Computed values

## Cs2NaCmI6 in Fm-3m
r²SCAN+rVV10 results
computed band gap with spin-orbit coupling: 2.48 eV

## IrCo2MgC in P4/mmm
DFT (r2SCAN) results
field gradient Vzz (Mg): 0.99 ×10²¹ V/m²
field gradient's asymmetry (Mg): 0.00
quadrupole coupling size (Mg): 4.77 MHz
highest NQR line (Mg): 1.43 MHz
field gradient Vzz (Co): 2.97 ×10²¹ V/m²

## Ni4ZrHf2Sb4 in I-42m
MACE-MPA-0 (machine-learned potential) results
lowest optical phonon at the zone centre (negative if imaginary): 85.31 cm⁻¹

## Ga5Zn3Sr2 in P-4m2
DFT (r2SCAN) results
colour CIELAB (L*): 81
colour CIELAB (a*): 1
colour CIELAB (b*): 1
colour CIELAB (C*): 2